[r²SCAN+rVV10] AgInPoSe in I212121: volume = 31.5 A^3/atom
[r²SCAN+rVV10 with HSE06 band edges] SnS2 on SbI3 (remark: this method failed a lab check: barrier for holes): valence band lineup (bottom layer measured from the top layer) = 0.919 eV
[r²SCAN+rVV10] Cr₂Ag₂O₇ in P1̄: density ρ = 5.11 g/cm^3, ΔE vs. competing phases = -17 meV atom⁻¹, cohesion energy = 4.47 eV per atom [measured: density = 4.77 g/cm³ (triclinic)]
[DFT-PBEsol] BiRhSe in P2₁3, at the lattice parameters of RhSbSe: lowest ω_opt(Γ) (< 0 if imaginary) = 78.73 1/cm
[hybrid DFT (HSE06)] V₂ZrSr₃O₉ in C2: ε∞ = 4.97, index of refraction (n) = 2.23, linear birefringence = 0.041, optical reflectivity at photon energies below Eg = 0.145, electronic polarisability = 25.2 Å³ per formula unit
[hybrid DFT (HSE06)] AlGa₃Sb₄ in P4̄3m, Ga 2p3/2: core-level-to-VBM binding energy difference = 1113.86 eV
[DFT-PBEsol] cubic HgTe in F4̄3m, (001)-plane biaxial strain: -2.4%: lowest ω_opt(Γ) (< 0 if imaginary) = 111.2 1/cm, mean κ_lat (T = 300 K) = 1.871 W/m-K, lattice thermal conductivity κ⊥ (normal to c) at 300 K = 1.818 W/m-K, lattice thermal conductivity in the c direction at 300 K = 1.976 W/m-K, average lattice thermal conductivity of the isotopically pure crystal at 300 K = 1.880 W/m-K [measured: HgTe (F-43m): thermal conductivity = 2 W/(m K) (298 K, undoped); unstrained HgTe (F-43m): thermal conductivity = 0.02 W/(cm K); unstrained HgTe (sphalerite, F-43m): thermal conductivity = 2 W/(m K) (300 K)]
[hybrid DFT (HSE06)] AsGa₃N₄ in R3m (remark: without LO-TO splitting): highest optical phonon frequency at Γ = 639 1/cm
[r²SCAN+rVV10] C15H14AuCl2NS2 in C2/c: average N Bader charge = -1.26 e, average H Bader charge = 0.06 e, average Au Bader charge = 0.62 e, average C Bader charge = 0.04 e, average S Bader charge = 0.12 e, average Cl Bader charge = -0.48 e
[r²SCAN+rVV10] Ba3Sr3Sb2N2 in P63/mmc: C11 = 84.5 GPa, C12 = 18.1 GPa, C13 = 18.5 GPa, C33 = 93.1 GPa, C44 = 30.9 GPa
[r²SCAN+rVV10] BaHf4S8 in R-3m: C_abs/V of a small sphere in water (400–700 nm) = 3.5 μm²/μm³, C_abs/V of a small sphere in water (700–1350 nm) = 17 μm²/μm³
[r²SCAN+U+rVV10] Fe₂MnI₆Br₂ in P3̄: theoretical min. direct gap = 1.56 eV, bandgap calculated with spin–orbit coupling (SOC) = 1.04 eV
[DFT-PBEsol] Au₃Rb₂CsSb₂ in R3̄m (remark: doubtful): mean high-frequency relative permittivity = 9.200, directionally averaged long-wavelength refractive index = 3.033
[hybrid DFT (HSE06)] C₁₃H₁₈N₂O₆ in P1̄: theoretical Eg = 4.05 eV
[r²SCAN+U shifted to the HSE06 gap] Mn₈Ca₅O₁₃ in R3m: n(E ⊥ c) at 589 nm = 2.03, RI at 589 nm (along c) = 2.01
[r²SCAN+rVV10] PdTl₂Cl₆ in Fm3̄m, T = 300 K: size of cubic forces relative to harmonic forces in per cent for classical thermal motion = 18, percentage of the inverse lifetime of heat-carrying phonons due to four-phonon collisions = 30, percentage of lattice thermal conductivity from wave-like tunnelling = 18
[DFT (r2SCAN)] CaAu2(SO4)4 in C2/m: electron effective mass mn* (density of states) = 16 m₀, effective density of states in the conduction band at 300 K = 1.6e+21 cm⁻³, spacing of the two lowest CBs = 0.07 eV, valence-band hole effective mass = 12 m₀, hole density-of-states effective mass = 13 m₀, Nv at 300 K = 1.2e+21 cm⁻³
[r²SCAN+rVV10 with HSE06 band edges] Sc₂GeSe₄ in Fd3̄m, Ga_Ge center, growth conditions most conducive to defect formation: formation energy for EF in the middle of the band gap = 0.25 eV
[r²SCAN+rVV10] Tl2Te in P-3m1: density ρ = 8.60 g/cm^3, ΔE vs. competing phases = 27 meV atom⁻¹, cohesion energy = 2.72 eV per atom [measured: Tl2Te (C2/c): cohesive energy = 2.22 eV per atom (heats of formation)]
[DFT (r2SCAN)] Ni2PdZn8 in Cmmm: electric field gradient Vzz at Ni = -0.79 ×10²¹ V/m², EFG asymmetry parameter η at the Ni site = 0.08, magnitude of CQ(Ni) = 3.10 MHz, highest Ni NQR frequency = 1.55 MHz, electric field gradient Vzz at Pd = -4.68 ×10²¹ V/m², EFG asymmetry parameter η at the Pd site = 0.32
[DFT (r2SCAN)] SnTi₄SiN₂ in P6̄m2: bulk modulus B = 171 GPa
[r²SCAN+rVV10 with HSE06 band edges] Fm-3m RbBr(110) on R-3m RbHoSe2(10-11) (remark: 4f levels left out): valence band lineup (film measured from the substrate) = -2.14 eV, conduction band lineup (film measured from the substrate) = 0.653 eV
[DFT (r2SCAN)] GeMo₂N₄ in Amm2: density ρ = 6.70 g/cm^3, ΔE vs. competing phases = 24 meV atom⁻¹, cohesion energy = 5.30 eV per atom, density of states at the Fermi energy = 0.04 per eV per atom
[r²SCAN+rVV10] BeCu₂SiTe₄ in I4̄: lattice thermal conductivity along the most conductive direction at 300 K (BTE, r2SCAN) = 12.65 W/m-K
[DFT (r2SCAN)] Ni₅VTi₆ in P2/m: N_3d(EF) of Ti in states/(eV·Ti atom) = 0.89, N_3d(EF) of V in states/(eV·V atom) = 0.72, N_3d(EF) of Ni in states/(eV·Ni atom) = 0.45
[r²SCAN+rVV10 with dielectric-dependent hybrid r²SCAN band edges] F4̄3m CdS(110)/P4̄m2 InGaP₂(112) [zincblende (110)] heterointerface, lattice match 2 (remark: not checked against measurements): valence band lineup (film measured from the substrate) = -1.24 eV, conduction band lineup (film measured from the substrate) = -0.54 eV
[DFT (r2SCAN)] InMn₂Na₃Se₆ in C2/m: plasma frequency = 1.50 eV, vF,rms = 2.21 ×10⁵ m/s, product of resistivity and mean free path = 52.0 ×10⁻¹⁶ Ω m², ħω_p,min = 1.03 eV, maximum plasma energy ħω_p = 1.69 eV, best-axis ρλ = 42.2 ×10⁻¹⁶ Ω m²
[DFT (r2SCAN)] LiCd3 in P63/mmc: wavelength of the reflectance dip = 460 nm, reflectivity at the dip wavelength = 78 %
[DFT (r2SCAN)] La3MgAl2 in P-3m1: hyperbolic bandwidth = 0.00 eV, ⟨ε2^inter⟩ (800–2500 nm) = 33
[r²SCAN+rVV10] R3̄m YOF(0001)/C2/m Y₂Si₂O₇(110) interface: ideal work of separation = 1.27 J m⁻², shortest film–substrate distance = 2.23 Å, dipole potential step across the interface = 0.18 eV
[DFT-PBEsol] LiY₅S₈ in I4̄: mean high-frequency relative permittivity = 8.495, directionally averaged long-wavelength refractive index = 2.915, birefringence (ne − no) = 0.027
[HSE06+SOC] Bi3SbSe6 in P21/m: intrinsic Seebeck coefficient along the direction of highest electrical conductivity at 600 K = -497 uV/K, intrinsic Seebeck coefficient along the direction of highest electrical conductivity at 900 K = -341 uV/K, thermoelectric power of the undoped crystal along its second-best conducting axis at 600 K = -335 uV/K, thermoelectric power of the undoped crystal along its second-best conducting axis at 900 K = -226 uV/K, Seebeck coefficient α without doping (third most conductive axis, T = 600 K) = -223 uV/K, Seebeck coefficient α without doping (third most conductive axis, T = 900 K) = -149 uV/K